DFT results

[r2SCAN] NbPd₈ in I4/mmm: energy of formation = -0.31 eV per atom
[PBEsol + SOC] ScAu₃ in Pmmn: phonon energy below which half of the resistivity at 77 K lies = 8.8 meV
[r2SCAN] YZrZn₂ in P4/mmm: shear modulus = 37.8 GPa, Young's modulus = 98.5 GPa, Poisson ratio = 0.30, density = 6.33 g/cm³, hydrostatic bulk modulus = 82.9 GPa, universal anisotropy index = 1.9
[r2SCAN+rVV10] orthorhombic HfTe₅(010)/rhombohedral Bi(0001) interface: work of separation = 0.26 J/m², shortest distance across = 3.60 Å, contact potential = 0.28 eV
[r2SCAN+U] Sr₂ZnFeO₆ in Fm3̄m: plasma frequency = 2.13 eV, rms Fermi velocity = 2.10 ×10⁵ m/s, resistivity times mean free path = 24.2 ×10⁻¹⁶ Ω m², spin polarisation of current = -99 %
[r2SCAN with HSE06 band edges] ScZn/a-HfO₂ interface (remark: a learned potential made the glass; doubtful): hole barrier = 4.50 eV
[r2SCAN] Hf₄RhGa in I422: width of hyperbolic range = 0.00 eV, mean interband ε2 from 800 to 2500 nm = 63
[r2SCAN] La₂Pt₄CuSi₃(112) in P4̄m2, terminated by PtSi over La₂Pt₂CuSi: work function = 3.78 eV
[r2SCAN+rVV10] Sr₂CoRhSi₂ in P4̄m2: computed band gap = 0.00 eV
[LDA] TaV₂C₂(011̄5) in R3̄m: work function = 4.43 eV
[r2SCAN+rVV10 and r2SCAN] Zn₃Te₂Se in Cc: elastic constant (C44) = 23.2 GPa, elastic constant (C55) = 23.1 GPa, elastic constant (C66) = 29.8 GPa, elastic constant (C15) = 9.2 GPa, elastic constant (C25) = -9.2 GPa, elastic constant (C35) = -0.1 GPa
[r2SCAN] Ce2AuP2O in P-1, at 300 K: median free path (heat carriers) = 49 nm, median speed (heat carriers) = 2.0 km/s, median lifetime (heat carriers) = 20 ps
[PBEsol] CdHgBe₂Te₄ in P3m1: energy of formation = -0.21 eV per atom
[r2SCAN] LaAcNb₂O₈ in I4̄: mean Bader basin volume (La) = 17.9 Å³, mean Bader basin volume (Ac) = 20.3 Å³, mean Bader basin volume (Nb) = 10.4 Å³, mean Bader basin volume (O) = 14.7 Å³
[r2SCAN] Ca₃BN₃ in P4/mmm: bulk modulus = 88 GPa
[r2SCAN+U] Ca₂MnV₂O₈·2H₂O in P1̄: energy above hull = 0.0 meV/atom, density = 3.22 g/cm³